At the DFT-PBEsol level, orthorhombic Li3NbTe2S2 [Cmm2] shows a cell volume (Z = 2) of 490.4 Å³. At the PET-OMat-S (machine-learned potential) level, hexagonal SrCuSi [P6_3/mmc] shows a volume of the unit cell (6 atoms) of 136.8 Å³. According to rev-vdW-DF2, r-BN [R3m] has a unit cell volume (hexagonal axes) of 53.28 Å³, a number of formula units Z of 3 and a volume per atom of 8.880 Å³. According to r2SCAN+D3(BJ), orthorhombic SO2 [Aea2] (remark: doubtful: two programs disagree under rVV10) has a volume of the conventional unit cell of 208.6 Å³ and a number of formula units Z of 4. According to DFT-r2SCAN, Cd2Ga2Sn3 [P-1] has a volume of the conventional unit cell of 170.3 Å³, a number of atoms in the cell of 7 and a volume per atom of 24.33 Å³. At the DFT-PBE level, HfSn2GeO8 [P2/m] shows a unit cell volume of 142.9 Å³ and a number of atoms in the cell of 12. At the DFT-r2SCAN level, Ti2Nb2S7 [P3m1] shows a conventional cell volume of 216.1 Å³, a number of atoms in the cell of 11 and a volume per atom of 19.65 Å³. According to DFT (LDA), rhombohedral SbAlPAs [R3m] has a unit cell volume (hexagonal axes) of 310.5 Å³ and a number of atoms in the cell of 12. At the DFT-r2SCAN level, Y2Pd3Hg5Te2 [Amm2] shows a unit cell volume (Z = 4) of 1094 Å³. According to DFT-PBEsol, HgZn6S7 [R3m] has a unit cell volume (hexagonal axes) of 841.7 Å³ and a number of formula units Z of 3. According to DFT-r2SCAN, tetragonal Rh5SnGe [P4/mmm] has a volume of the conventional unit cell (7 atoms) of 107.2 Å³. According to DFT-PBEsol, wurtzite GaP [P6_3mc] has a unit cell volume of 80.26 Å³ and a number of formula units Z of 2.